Simulation summary

With r2SCAN meta-GGA, we obtain for AlS₇VY₃ [P6₃] a cell volume V (24 atoms) of 494.4 Å³ and a volume per atom of 20.60 Å³.
With r2SCAN meta-GGA, we obtain for Ti2PdPt [C2/m] a cell volume V (16 atoms) of 247.3 Å³ and a volume per atom of 15.46 Å³.
Calculations on Mo2MnB2 [P4/mbm] with r2SCAN meta-GGA yield a cell volume V of 106.6 Å³ and a number of atoms in the cell of 10.
With r2SCAN+rVV10, we obtain for CO₆Si₂ [Ima2] a cell volume V (Z = 4) of 442.4 Å³.
With r2SCAN meta-GGA, we obtain for OSc₂ [R3̄m] a cell volume V (hexagonal axes) of 140.0 Å³ and a number of formula units Z of 3.
With r2SCAN meta-GGA, we obtain for LiAc2TaO6 [P21/c] a cell volume V (Z = 2) of 269.2 Å³.
Calculations on NiSTl [C2/m] with PET-OMat-S (machine-learned potential) yield a cell volume V (12 atoms) of 264.1 Å³.
With SevenNet-0 (machine-learned potential), we obtain for AgCd₃Ir₂ [P4/mmm] a cell volume V (Z = 1) of 108.0 Å³.
With r2SCAN meta-GGA, we obtain for AuCs₃Hg [R3c] a cell volume V (hexagonal axes) of 1776 Å³ and a number of atoms in the cell of 30.
Calculations on CoInO₅Te [P2₁/c] with r2SCAN+U+rVV10 yield a cell volume V (32 atoms) of 392.6 Å³.
Calculations on CdCuLaPd [F4̄3m] with SevenNet-l3i5 (machine-learned potential) yield a cell volume V (16 atoms) of 339.2 Å³.
With r2SCAN meta-GGA, we obtain for Sc5SiSe4 [I4/m] a cell volume V (20 atoms) of 409.6 Å³.
With SOGGA, we obtain for Co₂GeNi₂Pd₂Si₂ [Pm] a cell volume V of 107.7 Å³, a number of atoms in the cell of 9 and a volume per atom of 11.97 Å³.
Calculations on cubic perovskite CaF₃K with r2SCAN+rVV10 yield a cell volume V (5 atoms) of 84.90 Å³.
Calculations on Mn3GaC [Pm-3m] with r2SCAN meta-GGA yield a cell volume V of 62.95 Å³ and a number of formula units Z of 1.
With PET-OMat-S (machine-learned potential), we obtain for Au6Ag2Zn3 [C2/m] a cell volume V of 375.0 Å³, a number of atoms in the cell of 22 and a volume per atom of 17.05 Å³.